LiZn3SbO6 in R-3c by SevenNet-l3i5 (machine-learned potential) → volume of the unit cell (hexagonal axes, Z = 6) 797.2 Å³
BaBr2Cl in C2/m by r2SCAN+rVV10 → volume of the conventional unit cell (Z = 4) 525.3 Å³, volume per atom 32.83 Å³
2H-BaMnO3 in No. 194 by r²SCAN → conventional cell volume (Z = 2) 135.8 Å³, volume per atom 13.58 Å³
ZrGe2SiO8 in C2 by PBE → unit cell volume (Z = 2) 422.8 Å³
LaHO2 in No. 11 by PBE → unit cell volume (Z = 2) 110.3 Å³
TlSO2F in No. 11 by SevenNet-0 (machine-learned potential) → conventional cell volume 204.8 Å³, number of formula units Z 2
NbCuAl in P63/mmc by PBEsol → unit cell volume 88.65 Å³, number of formula units Z 2
Sc2HfTe4 in No. 65 by r2SCAN-L → volume of the unit cell (14 atoms) 391.9 Å³
Hf4MnFe3 in No. 123 by PET-OMat-S (machine-learned potential) → conventional cell volume (Z = 1) 123.6 Å³, volume per atom 15.44 Å³
Ca2YAgSe4 in No. 10 by B1WC → cell volume 193.8 Å³, number of atoms in the cell 8
Hf8Ni in No. 139 by PBEsol → unit cell volume (Z = 2) 359.1 Å³, volume per atom 19.95 Å³
ordered TiV2Mo0.5W0.5Si2 in No. 8 by r²SCAN → cell volume 333.1 Å³, number of atoms in the cell 24
U2W in No. 139 by PBEsol → conventional cell volume (Z = 2) 110.7 Å³
Sc5PBi4 in No. 71 by r²SCAN → volume of the conventional unit cell (20 atoms) 508.8 Å³
Be2MnCo in Fm-3m by LDA → unit cell volume (Z = 4) 138.5 Å³, volume per atom 8.655 Å³
TiVCo2 in No. 123 by r²SCAN → volume of the conventional unit cell 50.76 Å³, number of atoms in the cell 4
Sn2Si3C3 in No. 6 by LDA → cell volume V 116.0 Å³, number of atoms in the cell 8
YB in No. 63 by PBEsol → unit cell volume 142.2 Å³, number of atoms in the cell 8
Rb2(O2)(OH) in Fmmm by r²SCAN → cell volume (48 atoms) 823.7 Å³
K2SnSe3 in No. 2 by r2SCAN+rVV10 → unit cell volume (12 atoms) 390.1 Å³, volume per atom 32.51 Å³
B2SeS in No. 160 by HSEsol → unit cell volume (hexagonal axes) 185.8 Å³, number of formula units Z 3, volume per atom 15.48 Å³
Ni3MoF12 in I4/mmm by PBE+U → cell volume (Z = 2) 487.7 Å³, volume per atom 15.24 Å³
Fe2RhCo in Cmcm by MACE-MPA-0 (machine-learned potential) → unit cell volume 203.7 Å³, number of formula units Z 4
Ga2GeTe4 in No. 79 by r2SCAN+rVV10 → unit cell volume 422.5 Å³, number of formula units Z 2
TiTeSe in No. 12 by r2SCAN+D4 → volume of the conventional unit cell 302.2 Å³, number of atoms in the cell 12
Hf4TiCu in No. 123 by r²SCAN → cell volume 118.8 Å³, number of formula units Z 1
Hf5Cd in No. 123 by r2SCAN+SOC → unit cell volume 131.7 Å³, number of atoms in the cell 6
CuMgAuO2 in No. 14 by r²SCAN → unit cell volume (80 atoms) 890.4 Å³
RuInGa2 in P42/mnm by r²SCAN → cell volume V 302.6 Å³, number of atoms in the cell 16, volume per atom 18.91 Å³
Sc4Mn4Pb3Si in No. 107 by MACE-MPA-0 (machine-learned potential) → unit-cell volume (24 atoms) 474.5 Å³, volume per atom 19.77 Å³
ZnBe3WN4 in No. 160 by r²SCAN → volume of the conventional unit cell (hexagonal axes) 227.9 Å³, number of formula units Z 3
ordered Fe6GaSi0.5Ge0.5 in No. 139 by MACE-MPA-0 (machine-learned potential) → unit cell volume 382.1 Å³, number of atoms in the cell 32